First-principles data

Crystal, Symmetry, System, Theory, Remark, Result
Br2O2ScV, "Pmm2, no. 25", -, HISS, -, net moment 0.33 μB/atom
Ba3Ni4Ge4, Immm, -, r2SCAN, -, plasma frequency 2.70 eV; rms Fermi velocity 3.04 ×10⁵ m/s; resistivity times mean free path 22.4 ×10⁻¹⁶ Ω m²; lowest plasma frequency 1.98 eV; highest plasma frequency 3.33 eV; resistivity times mean free path along best axis 15.0 ×10⁻¹⁶ Ω m²
Y-124 (Y-124), -, "Co_Cu defect (site 1 of 2), 12.5% Co", r2SCAN, "doubtful: the cells may be in different spin or electronic states, so their differences needn't come from the stated change", density of states within about 0.4 eV of the Fermi level 0.151 states/eV per atom
CaAl2S4, P-3m1, -, r²SCAN+rVV10, -, energy of formation -1.53 eV/atom